Calculated properties

GGA-PBEsol gives Zr$_2$Si [I4/mcm] a total spin moment of 0.00 μB per formula unit.

r2SCAN meta-GGA gives CsCuO [I4/mmm] a total spin moment per formula unit of 0.00 μB.

r2SCAN meta-GGA gives Sc$_2$YNdO$_6$ [Pm] (remark: 4f moments left out) a total magnetic moment per formula unit of 0.00 Bohr magnetons.

r2SCAN+rVV10 gives AlMn$_6$Ge [P4/mmm] a total spin moment of 3.07 μB per formula unit.

r2SCAN meta-GGA predicts that Al$_4$GaNi$_3$Si [P3m1] has a net moment per formula unit of 0.00 μB.

GGA-PBE gives Sr2TiMnSe6 [Fm-3m] (remark: another spin order may be lower) a total magnetic moment per formula unit of 3.66 μB.

r2SCAN meta-GGA gives NpBa$_3$N$_4$ [Pmn2$_1$] a total magnetic moment of 0.00 μB per formula unit.

r2SCAN+U predicts that V$_2$B$_4$O$_{11}$ [P1] has a total magnetic moment of 0.00 μB per formula unit.

r2SCAN meta-GGA predicts that Co$_5$Y$_2$B$_4$ [Fmmm] has a magnetic moment per formula unit of 0.49 μB.

GGA-PBEsol predicts that NbTi$_2$N$_4$ [Cmmm] has a magnetic moment of 0.00 μB/formula unit.

r2SCAN meta-GGA gives InPtPd$_4$Si [P4/mmm] a net magnetic moment of 0.00 μB per formula unit.

r2SCAN+rVV10 gives wurtzite InSb a net magnetic moment of 0.00 μB/formula unit.

r2SCAN meta-GGA gives Sc2Mn12Si7 [P-6] (remark: the magnetic order is undecided) a net moment of 0.79 μB/formula unit.

r2SCAN+U gives CaCrO3 [Pnma] a total magnetic moment of 0.00 μB/formula unit.

r2SCAN meta-GGA predicts that GaBa$_2$NaSe$_4$ [Pnma] has a magnetic moment of 0.00 μB/formula unit.

r2SCAN+rVV10 predicts that Ni3AgAs3 [P2/m] has a total magnetic moment of 0.00 μB/formula unit.

r2SCAN meta-GGA gives tetragonal MoGe$_2$ a total spin moment of 0.00 μB/formula unit.

r2SCAN meta-GGA gives LaCd2O2(AsO4) [Cmc21] a magnetic moment of 0.00 μB/formula unit.

WC predicts that Co3Fe [R-3m] (remark: another spin order may be lower) has a net moment of 7.08 μB/formula unit.

r2SCAN+rVV10 predicts that BaTl$_4$S$_7$ [Pmn2$_1$] has a total magnetic moment of 0.00 μB/formula unit.

r2SCANh predicts that GaYO$_2$ [R3m] has a net magnetic moment of 0.00 μB per formula unit.

r2SCAN meta-GGA gives Sc6Fe2Ge [Immm] a net moment per formula unit of 1.63 μB.

r2SCAN+rVV10 gives Th$_2$CTe$_2$ [R$\bar{3}$m] a net magnetic moment of 0.00 μB per formula unit.

r2SCAN meta-GGA predicts that WTaCa$_2$O$_6$ [P2$_1$/c] has a total spin moment per formula unit of 0.00 μB.

SOGGA gives MnCuNaTeSe [P3m1] (remark: another spin order may be lower) a net magnetic moment of 4.93 μB per formula unit.

MGGAC gives VMo$_2$Te$_6$ [C2/m] (remark: other calculations of this phase find no net moment) a net moment per formula unit of 1.84 μB.

r2SCAN meta-GGA predicts that IrCr$_3$N [Pm$\bar{3}$m] has a net magnetic moment of 1.68 μB per formula unit.

r2SCAN+U gives Fe$_{10}$OF$_{19}$ [P1] a magnetic moment of 0.00 μB per formula unit.

r2SCAN meta-GGA predicts that Ti4SnTe8 [F-43m] (remark: other calculations of this phase find no net moment) has a magnetic moment of 3.57 μB per formula unit.

GGA-PBEsol gives SnNi$_7$ [P$\bar{6}$m2] a total spin moment of 2.28 μB per formula unit.

r2SCAN meta-GGA gives AgI [Fm$\bar{3}$m] a magnetic moment per formula unit of 0.00 μB.

r2SCAN+rVV10 predicts that Rb$_2$Na$_2$Bi$_2$Si$_2$O$_{13}$C$_2$ [C2] has a total magnetic moment per formula unit of 0.00 Bohr magnetons.